Computed values

r2SCAN gives VCo$_{2}$Al$_{3}$ [No. 123] a volume of the conventional unit cell (6 atoms) of 75.24 Å³ and a volume per atom of 12.54 Å³.
r²SCAN+D4 predicts that (C$_{16}$H$_{17}$ONTe)(C$_{16}$H$_{17}$O$_{2}$N) [No. 1] has a volume of the unit cell (72 atoms) of 685.4 Å³.
MS-B86bl gives CaY$_{2}$Ru [No. 123] a cell volume of 115.9 Å³, a number of atoms in the cell of 4 and a volume per atom of 28.98 Å³.
LDA predicts that Co2GaAl [Fm-3m] has a volume of the unit cell of 178.0 Å³ and a number of formula units Z of 4.
r²SCAN+rVV10 gives BiIn$_{3}$Se$_{6}$ [No. 11] a cell volume of 534.4 Å³ and a number of formula units Z of 2.
r2SCAN predicts that BaCaGe$_{4}$Se$_{10}$ [No. 1] has a unit cell volume of 449.2 Å³ and a number of formula units Z of 1.
r²SCAN+rVV10 predicts that Y$_{2}$Te$_{2}$Se [No. 72] has a conventional cell volume of 609.8 Å³ and a number of formula units Z of 4.
r²SCAN+U predicts that Ca$_{2}$Cu$_{6}$Pt$_{7}$AuO$_{24}$ [No. 2] has a unit cell volume of 424.0 Å³ and a number of formula units Z of 1.
PBEsol predicts that fcc V has a unit cell volume of 53.58 Å³ and a number of atoms in the cell of 4.
PBE predicts that AgAl$_{3}$ [No. 12] has a unit-cell volume (16 atoms) of 271.0 Å³ and a volume per atom of 16.94 Å³.
r2SCAN gives GaAl$_{2}$P$_{3}$ [No. 9] a volume of the unit cell (Z = 4) of 489.8 Å³.
SCAN gives Al$_{2}$CS [No. 115] a volume of the unit cell of 60.65 Å³, a number of atoms in the cell of 4 and a volume per atom of 15.16 Å³.
rigid-ion Morse (force field) gives BaSrTi$_{2}$O$_{6}$ [No. 107] (remark: doubtful) a cell volume V of 249.2 Å³, a number of atoms in the cell of 20 and a volume per atom of 12.46 Å³.
r²SCAN+D3(BJ) gives NbW$_{3}$S$_{7}$Se [No. 156] a volume of the unit cell of 222.5 Å³, a number of formula units Z of 1 and a volume per atom of 18.54 Å³.
LDA gives ZnSb$_{2}$O$_{6}$ [No. 12] a unit cell volume (Z = 2) of 215.9 Å³.
r²SCAN+rVV10 gives Ti$_{3}$Mn [No. 225] a unit cell volume (16 atoms) of 261.1 Å³.